| crystal | symmetry | system | method | remark | result | measured |
|---|---|---|---|---|---|---|
| ZnSe–ZnₓMg₁₋ₓS (x = 0.3125) heterointerface on GaAs(001) | - | - | HSE06 with spin–orbit coupling | - | conduction band lineup (Zn₀.₃₁₂₅Mg₀.₆₈₇₅S measured from ZnSe) 0.403 eV; valence band lineup (ZnSe measured from Zn₀.₃₁₂₅Mg₀.₆₈₇₅S) 1.212 eV; calculated band gap Eg of ZnSe 2.318 eV; calculated band gap Eg of Zn₀.₃₁₂₅Mg₀.₆₈₇₅S 3.933 eV | - |
| BaSr2MnS4 | Cmcm | - | r2SCAN+rVV10 | - | cell volume per atom 26.7 Å3/atom | - |
| NaBaHg6 | P-6m2 | - | r²SCAN | - | bulk elastic modulus 28 GPa | - |
| CoPtCu₁₀ | C2/m, no. 12 | - | PET-OMat-S (machine-learned potential) | - | bulk elastic modulus 151 GPa | - |
| Fe3Co3Ir2 | Amm2 | - | r²SCAN | - | magnetic moment per atom 2.07 μB/atom | - |
| La₄C₉ | R3c, no. 161 | - | r2SCAN+rVV10 | - | decomposition energy ΔEd (compound minus competing phases) 10 meV/atom | - |
| zinc-blende gallium(III) phosphide | F-43m, no. 216 | vacancy-assisted diffusion of substitutional B on Ga sites, 3- charge state | r²SCAN | The lowest form's or the saddle's largest moves, in the smaller cell and then in HSE06, add up to over 0.8 Å, so HSE06's value is less sure | migration barrier for 3D percolation 3.16 eV; highest transition state energy for dopant hopping 3.16 eV | - |
| V₃Ni₁₂Ga | P4/mmm, no. 123 | - | r²SCAN | - | largest spin magnetic moment in an atom-centered sphere 1.10 Bohr magnetons | - |
| NbTe2 | R-3m | - | r2SCAN+rVV10 | - | Nb 4d projected DOS at the Fermi level (states/eV per Nb atom) 0.73; Te 5s projected DOS at the Fermi level (states/eV per Te atom) 0.009; Te 5p projected DOS at the Fermi level (states/eV per Te atom) 0.16 | - |
| In₂ClF | P2₁/m, no. 11 | - | r2SCAN+rVV10 | - | valence-band hole effective mass at an angle of 9° to the reciprocal axis a* 0.28 m0; hole effective mass at 9 degrees from the crystallographic c direction 0.39 m0; hole mass along the b-axis 0.68 m0 | - |
| NaTlHg2Sb2 | P-3m1 | - | GGA-PBEsol | - | bulk elastic modulus 26 GPa | - |
| PdPO₄·H₂O | C2/c, no. 15 | - | HSE | - | maximum magnitude of the atomic-sphere moment μ(Pd) 0.61 Bohr magnetons | - |
| γ-Mo₄O₁₁ (1 0 0) | Pnma, no. 62 | a half-occupied layer of O termination above MoO | r²SCAN | - | WF 6.13 eV | - |
| NaErSe₂ | R-3m, no. 166 | - | r²SCAN | - | elastic constant C11 100 GPa; elastic constant C12 24.9 GPa; elastic constant C13 22.1 GPa; elastic constant C33 64.0 GPa; elastic constant C44 25.0 GPa; elastic constant C14 5.4 GPa | - |
| ScCo3Si7 | R-3c | - | r²SCAN | - | Sc 3d projected DOS at the Fermi level (states/eV per Sc atom) 0.15; Co 3d projected DOS at the Fermi level (states/eV per Co atom) 0.24; Si 3p projected DOS at the Fermi level (states/eV per Si atom) 0.082 | - |
| Cs2Ag2ZrTe4 | C222 | - | r²SCAN | - | n (E ∥ a) 2.446; refractive index for light polarized along the b axis 2.286; refractive index for polarisation parallel to the c-axis 2.421 | - |
| LaPd₂In₂ | I4/mmm, no. 139 | - | r²SCAN | - | EFG Vzz (La) 11.0 ×10²¹ V/m²; asymmetry parameter of the electric field gradient at La 0.00; magnitude of e²qQ/h at the La site 54.9 MHz; highest ν_NQR(La) 11.8 MHz; EFG Vzz (Pd) -3.77 ×10²¹ V/m²; asymmetry parameter of the electric field gradient at Pd 0.00 | - |
| Pbcn W2C(101) on F-43m AlSb(110) | - | - | r2SCAN+rVV10 | this method failed a lab check: work of separation | interfacial work of separation 2.36 J/m² | - |
| TiIrO4 | P-3m1 | - | r²SCAN | - | calculated VBM–CBM gap 0.00 eV | - |
| Pd4Zn3 | R-3 | - | r²SCAN | - | density ρ 10.44 g cm⁻³; decomposition energy ΔEd (compound minus competing phases) 13 meV/atom; E_coh per atom 3.50 eV atom⁻¹; total density of states (TDOS) at EF 0.39 per eV per atom | - |
| ScMoN3 | Ama2 | - | r²SCAN | without LO-TO splitting | ω_max(Γ) 921 cm-1 | - |
| FeZn₇ | Fm-3m, no. 225 | - | r²SCAN | - | density ρ 7.86 g cm⁻³; decomposition energy ΔEd (compound minus competing phases) 27 meV/atom; E_coh per atom 1.86 eV atom⁻¹; total density of states (TDOS) at EF 0.28 per eV per atom | FeZn7 (δ1, P63/mmc): density 7.25 g/cm³ |
| WMo2S6 | P-6m2 | - | r2SCAN and r2SCAN+rVV10 | - | highest longitudinal-optic (LO) polar mode frequency 472 cm-1 | - |
| Mg3HgSe4 | P-43m | - | Boltzmann equation in r2SCAN+rVV10 | - | off-diagonal fraction κOD/κL at 300 K (BTE, r2SCAN) 3.76 %; max/min LTC anisotropy at 300 K (DFT-r2SCAN + BTE) 1.00; lowest directional κL at 300 K (r2SCAN, phonon BTE) 3.09 W/(m·K); average frequency-normalised phonon linewidth at 300 K (Boltzmann transport, r2SCAN) 1.80 %; r²SCAN+rVV10 κl,avg at T = 300 K 3.09 W/(m·K) | - |
| Ge(100)/Ca₅Si₃ interface | - | - | r2SCAN with HSE06 band edges | - | φBn 0.27 eV; φBp 0.39 eV | - |
| YAcPuO₆ | P-31c, no. 163 | - | r²SCAN | - | calculated Eg^dir 0.80 eV | - |
| PdSnSe₄ | P2/m, no. 10 | nanosheet, 1-layer slab | LDA | doubtful: it includes the strain energy of another functional's geometry | E_form -0.24 eV atom⁻¹ | - |
| Y2CoRu3P4 | C222 | +1% biaxial strain in the (001) plane | vdW-DF3-opt2 | - | mean density of states in a window of roughly ±0.2 eV centred on EF 0.542 states/eV per atom | - |
| Sc₄Cu₂AgZn | R-3m, no. 166 | - | r²SCAN | - | E_form -0.29 eV atom⁻¹ | - |
| Mg₆Ni₁₆As₇ | Fm-3m, no. 225 | - | r²SCAN | without LO-TO splitting | ω_max(Γ) 306 cm-1 | - |
| amorphous (SiO₂)₀.₅(Ta₂O₅)₀.₂₀₁(Al₂O₃)₀.₁₈₈(TiO₂)₀.₁₁₁ | - | - | r²SCAN | a learned potential made the glass | ΔE_form -2.981 eV atom⁻¹ | - |
| CsRbH₄N₂ | Pm, no. 6 | +1.5% biaxial strain parallel to (001) | GGA-PBEsol | - | cell volume per atom 16.4 Å3/atom | - |